r²SCAN gives CaLaRhCu (Amm2) an Im ε_inter at ħω = 0.5 eV of 42, an Im ε_inter at ħω = 0.75 eV of 21, an Im ε_inter at ħω = 1 eV of 32, an Im ε_inter at ħω = 1.25 eV of 31, an Im ε_inter at ħω = 1.5 eV of 21 and an Im ε_inter at ħω = 2 eV of 17. r²SCAN gives Cu2TlTe2 (#139) an Im ε_inter at ħω = 3 eV of 18 and an Im ε_inter at ħω = 5 eV of 9.0.